Calculated properties

formula; symmetry; functional; nearest-neighbour bond length d(Rh–Ge) [Å]; nearest-neighbour bond length d(Rh–Mn) [Å]
Ge1 Mn1 Rh2; #123; r²SCAN; 2.63; 2.63